First-principles data

1. CsGeH3 (P2_1/m): r2SCAN+rVV10 pressure derivative of the average refractive index (dn/dP) 65.47 10⁻³ per GPa, largest stress-optical coefficient 20.7 per TPa, highest AO figure of merit for longitudinal acoustic waves 116.94 10⁻¹⁵ s³/kg, max. Brillouin FOM (n⁷p²/ρv) 922.6 10⁻⁹ m² s/kg